Simulation summary

MgCdSe2 (space group Cm) (at 300 K) was studied in r2SCAN+rVV10, where its force from third-order IFCs as % of that from second-order IFCs at classical thermal displacements equals 23, its percentage contribution of four-phonon processes to the scattering of heat-carrying phonons equals 19 and its Wigner coherence term as a percentage of total κL equals 2.

Within DFT-r2SCAN, TaRuAs (space group F-43m) (at 300 K) is found to have a force from third-order IFCs as % of that from second-order IFCs at classical thermal displacements of 11, a percentage contribution of four-phonon processes to the scattering of heat-carrying phonons of 2 and a Wigner coherence term as a percentage of total κL of 0.00.

rhombohedral Cd5TeS4 (space group R3m, rhombohedral) (at 300 K) was studied in r2SCAN+rVV10, where its force from third-order IFCs as % of that from second-order IFCs at classical thermal displacements equals 25, its percentage contribution of four-phonon processes to the scattering of heat-carrying phonons equals 31 and its Wigner coherence term as a percentage of total κL equals 3.

monoclinic BaMn3(P2O7)2 (space group P21/c, monoclinic) (at 600 K) was studied in r2SCAN+U, where its force from third-order IFCs as % of that from second-order IFCs at classical thermal displacements equals 19, its percentage contribution of four-phonon processes to the scattering of heat-carrying phonons equals 13 and its Wigner coherence term as a percentage of total κL equals 41.

cubic CaCu3Fe2Sb2O12 (space group Pn-3, cubic) (at 600 K) was studied in r2SCAN+U, where its force from third-order IFCs as % of that from second-order IFCs at classical thermal displacements equals 21, its percentage contribution of four-phonon processes to the scattering of heat-carrying phonons equals 10 and its Wigner coherence term as a percentage of total κL equals 22.

orthorhombic BaTi2O5 (space group Pnma, orthorhombic) (at 300 K) was studied in DFT-r2SCAN, where its force from third-order IFCs as % of that from second-order IFCs at classical thermal displacements equals 14, its percentage contribution of four-phonon processes to the scattering of heat-carrying phonons equals 5 and its Wigner coherence term as a percentage of total κL equals 14.

Tl2CdSnS4 (space group I-42m) (at 300 K) was studied in r2SCAN+rVV10, where its force from third-order IFCs as % of that from second-order IFCs at classical thermal displacements equals 20, its percentage contribution of four-phonon processes to the scattering of heat-carrying phonons equals 33 and its Wigner coherence term as a percentage of total κL equals 17.

Within r2SCAN+U, tetragonal CoMnAlO4 (space group P4122, tetragonal) (at 300 K) is found to have a force from third-order IFCs as % of that from second-order IFCs at classical thermal displacements of 15, a percentage contribution of four-phonon processes to the scattering of heat-carrying phonons of 2 and a Wigner coherence term as a percentage of total κL of 4.

Within DFT-r2SCAN, fluorite-type CoSi2 (at 600 K) is found to have a force from third-order IFCs as % of that from second-order IFCs at classical thermal displacements of 24, a percentage contribution of four-phonon processes to the scattering of heat-carrying phonons of 10 and a Wigner coherence term as a percentage of total κL of 3.

Within DFT-r2SCAN, marcasite-type OsTe2 (at 300 K) is found to have a force from third-order IFCs as % of that from second-order IFCs at classical thermal displacements of 11, a percentage contribution of four-phonon processes to the scattering of heat-carrying phonons of 5 and a Wigner coherence term as a percentage of total κL of 0.00.

trigonal CoPtF6 (space group P-31c, trigonal) (at 300 K) was studied in r2SCAN+U, where its force from third-order IFCs as % of that from second-order IFCs at classical thermal displacements equals 17, its percentage contribution of four-phonon processes to the scattering of heat-carrying phonons equals 9 and its Wigner coherence term as a percentage of total κL equals 6.

tetragonal ZnIn2SnSb4 (space group I-42m, tetragonal) (at 300 K) was studied in r2SCAN+rVV10, where its force from third-order IFCs as % of that from second-order IFCs at classical thermal displacements equals 19, its percentage contribution of four-phonon processes to the scattering of heat-carrying phonons equals 20 and its Wigner coherence term as a percentage of total κL equals 1.

Rb3Cu2Cl7 (space group Ccce) (at 300 K) was studied in r2SCAN+rVV10, where its force from third-order IFCs as % of that from second-order IFCs at classical thermal displacements equals 26, its percentage contribution of four-phonon processes to the scattering of heat-carrying phonons equals 17 and its Wigner coherence term as a percentage of total κL equals 29.

Within r2SCAN+rVV10, monoclinic V3WSe8 (space group Cm, monoclinic) (at 600 K) is found to have a force from third-order IFCs as % of that from second-order IFCs at classical thermal displacements of 20, a percentage contribution of four-phonon processes to the scattering of heat-carrying phonons of 6 and a Wigner coherence term as a percentage of total κL of 1.

Within DFT-r2SCAN, chalcopyrite ZnGeP2 (at 300 K) is found to have a force from third-order IFCs as % of that from second-order IFCs at classical thermal displacements of 16, a percentage contribution of four-phonon processes to the scattering of heat-carrying phonons of 9 and a Wigner coherence term as a percentage of total κL of 1.

tetragonal Mg3BN3 (space group P4/mmm, tetragonal) (at 300 K) was studied in DFT-r2SCAN, where its force from third-order IFCs as % of that from second-order IFCs at classical thermal displacements equals 16, its percentage contribution of four-phonon processes to the scattering of heat-carrying phonons equals 16 and its Wigner coherence term as a percentage of total κL equals 3.

LaSiO3F (space group P-62c) (at 300 K) was studied in DFT-r2SCAN, where its force from third-order IFCs as % of that from second-order IFCs at classical thermal displacements equals 14, its percentage contribution of four-phonon processes to the scattering of heat-carrying phonons equals 10 and its Wigner coherence term as a percentage of total κL equals 20.

hexagonal NaBaP (space group P-62m, hexagonal) (at 300 K) was studied in r2SCAN+rVV10, where its force from third-order IFCs as % of that from second-order IFCs at classical thermal displacements equals 18, its percentage contribution of four-phonon processes to the scattering of heat-carrying phonons equals 6 and its Wigner coherence term as a percentage of total κL equals 6.

Within DFT-r2SCAN, rhombohedral Sc6WO12 (space group R-3, rhombohedral) (at 300 K) is found to have a force from third-order IFCs as % of that from second-order IFCs at classical thermal displacements of 15, a percentage contribution of four-phonon processes to the scattering of heat-carrying phonons of 7 and a Wigner coherence term as a percentage of total κL of 13.

monoclinic Na2MgSiO4 (space group Pc, monoclinic) (at 600 K) was studied in DFT-r2SCAN, where its force from third-order IFCs as % of that from second-order IFCs at classical thermal displacements equals 22, its percentage contribution of four-phonon processes to the scattering of heat-carrying phonons equals 17 and its Wigner coherence term as a percentage of total κL equals 25.

Within DFT-r2SCAN, tetragonal Hf3Ni4Bi2Sb2 (space group I-42m, tetragonal) (at 600 K) is found to have a force from third-order IFCs as % of that from second-order IFCs at classical thermal displacements of 19, a percentage contribution of four-phonon processes to the scattering of heat-carrying phonons of 5 and a Wigner coherence term as a percentage of total κL of 4.

tetragonal Sr2Ca2BiSbO (space group I4mm, tetragonal) (at 300 K) was studied in r2SCAN+rVV10, where its force from third-order IFCs as % of that from second-order IFCs at classical thermal displacements equals 16, its percentage contribution of four-phonon processes to the scattering of heat-carrying phonons equals 12 and its Wigner coherence term as a percentage of total κL equals 3.

hexagonal NbAu2 (space group P6/mmm, hexagonal) (at 300 K) was studied in DFT-r2SCAN (remark: These force constants put the top of the spectrum at 198 cm⁻¹, where frozen waves give 189, so the fit is doubtful), where its force from third-order IFCs as % of that from second-order IFCs at classical thermal displacements equals 17, its percentage contribution of four-phonon processes to the scattering of heat-carrying phonons equals 13 and its Wigner coherence term as a percentage of total κL equals 1.

chalcopyrite AgAlS2 (at 300 K) was studied in DFT-r2SCAN, where its force from third-order IFCs as % of that from second-order IFCs at classical thermal displacements equals 21, its percentage contribution of four-phonon processes to the scattering of heat-carrying phonons equals 31 and its Wigner coherence term as a percentage of total κL equals 14.

CrB-type YGe (at 300 K) was studied in DFT-r2SCAN, where its force from third-order IFCs as % of that from second-order IFCs at classical thermal displacements equals 15, its percentage contribution of four-phonon processes to the scattering of heat-carrying phonons equals 17 and its Wigner coherence term as a percentage of total κL equals 1.

NaEr(SO4)2 (space group P21/m) (at 300 K) was studied in DFT-r2SCAN, where its force from third-order IFCs as % of that from second-order IFCs at classical thermal displacements equals 12, its percentage contribution of four-phonon processes to the scattering of heat-carrying phonons equals 20 and its Wigner coherence term as a percentage of total κL equals 17.

orthorhombic YO(NO3) (space group Pcca, orthorhombic) (at 300 K) was studied in r2SCAN+rVV10, where its force from third-order IFCs as % of that from second-order IFCs at classical thermal displacements equals 13.

Within r2SCAN+rVV10, monoclinic W2Te3Se (space group Pm, monoclinic) (at 600 K) is found to have a force from third-order IFCs as % of that from second-order IFCs at classical thermal displacements of 20, a percentage contribution of four-phonon processes to the scattering of heat-carrying phonons of 4 and a Wigner coherence term as a percentage of total κL of 2.

monoclinic Fe2Se3S (space group Pm, monoclinic) (at 600 K) was studied in DFT-r2SCAN, where its force from third-order IFCs as % of that from second-order IFCs at classical thermal displacements equals 15, its percentage contribution of four-phonon processes to the scattering of heat-carrying phonons equals 8 and its Wigner coherence term as a percentage of total κL equals 1.

tetragonal BiCoSbO6 (space group P42nm, tetragonal) (at 300 K) was studied in r2SCAN+U, where its force from third-order IFCs as % of that from second-order IFCs at classical thermal displacements equals 14, its percentage contribution of four-phonon processes to the scattering of heat-carrying phonons equals 4 and its Wigner coherence term as a percentage of total κL equals 2.

Within DFT-r2SCAN, tetragonal BaCaGe (space group P4/nmm, tetragonal) (at 600 K) is found to have a force from third-order IFCs as % of that from second-order IFCs at classical thermal displacements of 25, a percentage contribution of four-phonon processes to the scattering of heat-carrying phonons of 27 and a Wigner coherence term as a percentage of total κL of 14.

monoclinic LiBaBS3 (space group P21/c, monoclinic) (at 300 K) was studied in DFT-r2SCAN, where its force from third-order IFCs as % of that from second-order IFCs at classical thermal displacements equals 19, its percentage contribution of four-phonon processes to the scattering of heat-carrying phonons equals 19 and its Wigner coherence term as a percentage of total κL equals 26.